Q: What does DFT-r2SCAN give for the C2HfTa (10-14) surface (space group R-3m) (remark: on (10−14), N next to Hf, H to C and Hf)?
A: The r2SCAN NH3* dissociation barrier is 0.96 eV, the Ea(NH3(g) dissociative adsorption, r2SCAN) is 0.04 eV and the ETS for NH3 dissociation in r2SCAN is 0.039 eV.